DFT results

Within PBE+D3(BJ), NaHTi2O5 (Cm) is found to have a unit-cell volume (18 atoms) of 204.8 Å³. V6Cu3Ag (Amm2) was studied in PBEsol (remark: doubtful: it relaxed to a cell whose proportions differ from the given one's by over 8%), where its conventional cell volume equals 257.8 Å³, its number of formula units Z equals 2 and its volume per atom equals 12.89 Å³. InCuO (Cmme) was studied in PBEsol, where its unit cell volume (12 atoms) equals 204.2 Å³. Within r²SCAN+rVV10, Th2CN (R-3m) is found to have a volume of the unit cell (hexagonal axes) of 219.2 Å³, a number of atoms in the cell of 12 and a volume per atom of 18.27 Å³. Pb3Zn2S5 (I4/mmm) was studied in r²SCAN+rVV10, where its volume of the conventional unit cell equals 456.3 Å³ and its number of formula units Z equals 2. Cs2CdTe2O6 (R-3m) was studied in SevenNet-0+D3(BJ) (machine-learned potential), where its cell volume (hexagonal axes) equals 667.6 Å³ and its number of formula units Z equals 3. Within PET-OMAD-S (machine-learned potential), MgHgSe2 (Cc) is found to have a unit cell volume of 876.9 Å³, a number of formula units Z of 8 and a volume per atom of 27.40 Å³. Within PBEsol+D3, BaOCl (C2/m) is found to have a conventional cell volume of 273.9 Å³ and a number of formula units Z of 4. MgMo2O4 (Fd-3m) was studied in HSE06, where its cell volume V (56 atoms) equals 651.8 Å³ and its volume per atom equals 11.64 Å³. Within r2SCAN, Ba2IrAgN (P4/mmm) is found to have a unit cell volume (Z = 1) of 127.1 Å³. In2SeCl4 (I4/mmm) was studied in LDA, where its volume of the unit cell (Z = 2) equals 377.2 Å³. Within r2SCAN, CaFeOS (P63mc) is found to have a conventional cell volume of 136.1 Å³ and a number of atoms in the cell of 8.